C1 Ge5 Si6 (#21), neutral V_Si (next to 4 Ge), simulation box of 24 atoms | MS-PBEl | theoretical gap between filled and empty levels 0.000 eV
Ag3 P1 Se4 (#218), neutral V_P, simulation box of 32 atoms | r²SCAN (remark: doubtful: the moment doesn't fit the electron count, so bands are partly filled on this k-mesh) | theoretical gap between filled and empty levels 0.000 eV
Cd1 Hg4 Te5 (#8), Al_Hg (site 2 of 2), sublattice concentration 1/12 | LDA | theoretical gap between filled and empty levels 0.000 eV
As1 Ga4 P1 Sb2 (#38) | WC | theoretical gap between filled and empty levels 0.000 eV
As1 Bi1 Mn1 O5 (#2), Cr_Mn, sublattice concentration 1/4 | GW (G0W0 from r2SCAN) | theoretical gap between filled and empty levels 1.488 eV
Ca1 Cr1 H6 Na1 (#216), Mn_Cr, sublattice concentration 1/4 | HSE | theoretical gap between filled and empty levels 2.326 eV | net spin moment of the cell 11 μB | largest spin moment on one atom 2.913 μB
Pb1 S1 Se1 Sn1 (#160), neutral S_i, simulation box of 32 atoms | HSE | theoretical gap between filled and empty levels 0.035 eV